CeGaSbO6 (P-31c)
functional: r²SCAN
distance to the next conduction band: 0.00 eV
hole mass: 2.4 m_e
hole density of states mass: 9.3 m_e
effective density of valence states at 300 K: 7.1e+20 per cm³
distance to the next valence band: 0.07 eV